ordered Zr1.5Ti0.5N [Pm] | PET-MAD-S 1.6 (machine-learned potential) | volume of the conventional unit cell: 181.5 Å³ | number of atoms in the cell: 12 | volume per atom: 15.13 Å³
TiHfCN [P3m1] | MACE-MPA-0 (machine-learned potential) | volume of the conventional unit cell: 44.52 Å³ | number of atoms in the cell: 4
GeSbSe2I [C2/m] | r²SCAN+rVV10 | volume of the conventional unit cell: 566.4 Å³ | number of formula units Z: 4
MgZnSi2O6 [R3] | LDA | volume of the conventional unit cell (hexagonal axes): 261.2 Å³ | number of atoms in the cell: 30 | volume per atom: 8.705 Å³
Mg3ZnSe2Te2 [Pmm2] | r²SCAN+D4 | volume of the conventional unit cell: 227.6 Å³ | number of formula units Z: 1 | volume per atom: 28.45 Å³
CoRu2Ni [P-6m2] | PBE | volume of the conventional unit cell: 49.66 Å³ | number of atoms in the cell: 4 | volume per atom: 12.42 Å³
ordered Hf0.5Ti0.5O2 [P2/c] | r²SCAN+U | volume of the conventional unit cell: 126.1 Å³ | number of atoms in the cell: 12
In2AsSb [Pmn2_1] | PET-OMat-S (machine-learned potential) | volume of the conventional unit cell: 263.5 Å³ | number of formula units Z: 2
BeZnMg6S8 [Amm2] | PBEsol | volume of the conventional unit cell: 669.3 Å³ | number of formula units Z: 2
MoSSe [P-6m2] | GFN1-xTB (tight binding) (remark: doubtful: it relaxed to a cell whose proportions differ from the given one's by over 8%) | volume of the conventional unit cell (12 atoms): 228.8 Å³ | volume per atom: 19.07 Å³
Ir2NiAgAl4 [Cmmm] | PBEsol | volume of the conventional unit cell: 217.0 Å³ | number of atoms in the cell: 16
UO2 [Fm-3m] | vdW-DF2 | volume of the conventional unit cell (12 atoms): 174.4 Å³
Ag4Al [R-3m] | r2SCAN | volume of the conventional unit cell (hexagonal axes): 253.8 Å³ | number of formula units Z: 3
Hg2Mg2STe3 [Pmmm] | PBEsol | volume of the conventional unit cell: 199.2 Å³ | number of atoms in the cell: 8
LaScN2 [P4/mmm] | LDA | volume of the conventional unit cell: 58.65 Å³ | number of atoms in the cell: 4 | volume per atom: 14.66 Å³
Li2HfF6 [P-31m] | r2SCAN | volume of the conventional unit cell: 97.65 Å³ | number of atoms in the cell: 9 | volume per atom: 10.85 Å³
Nb3SBr4Cl3 [P3m1] | r²SCAN+rVV10 | volume of the conventional unit cell (Z = 1): 263.7 Å³ | volume per atom: 23.97 Å³
CsKF2 [P4/mmm] | PBE | volume of the conventional unit cell: 99.31 Å³ | number of formula units Z: 1
Hf3Te [I-4] | r2SCAN | volume of the conventional unit cell: 703.9 Å³ | number of formula units Z: 8
Pd3Cu [Pm-3m] | r2SCAN | volume of the conventional unit cell (4 atoms): 56.54 Å³
KLaGeO4 [P4/nmm] | MACE-MPA-0 (machine-learned potential) | volume of the conventional unit cell: 199.2 Å³ | number of atoms in the cell: 14 | volume per atom: 14.23 Å³
ordered Hf0.25Ti0.75O2 [C222] | PBEsol | volume of the conventional unit cell (24 atoms): 287.5 Å³
FePdPt2 [I4/mmm] | PET-OMat-S (machine-learned potential) | volume of the conventional unit cell (8 atoms): 118.2 Å³
LaZnPO [P3m1] | r2SCAN | volume of the conventional unit cell: 73.56 Å³ | number of atoms in the cell: 4
Hg2Zn3S3Se2 [R3m] | LDA | volume of the conventional unit cell (hexagonal axes): 663.9 Å³ | number of formula units Z: 3
NaMg2AlSe4 [I-42m] | PET-MAD-S 1.6 (machine-learned potential) | volume of the conventional unit cell (Z = 2): 422.9 Å³
rock-salt RbF | PBEsol | volume of the conventional unit cell (Z = 4): 176.4 Å³
ZrAuCu [P-6m2] | r²SCAN+rVV10 | volume of the conventional unit cell (Z = 1): 50.19 Å³
InCuP2O6 [C2] | PBE+D3(BJ) | volume of the conventional unit cell (20 atoms): 252.4 Å³
Mg2NiPt [Fm-3m] | r2SCAN | volume of the conventional unit cell: 235.0 Å³ | number of formula units Z: 4
Ta3Ga [Pm-3n] | r2SCAN | volume of the conventional unit cell (8 atoms): 137.5 Å³ | volume per atom: 17.18 Å³
L12 ZrIr3 | SCAN | volume of the conventional unit cell (Z = 1): 59.88 Å³